TiMo2Si6 in #69 by r2SCAN meta-GGA => incompressibility 193 GPa
Gd4PdCd in #216 by r2SCAN meta-GGA => incompressibility 55 GPa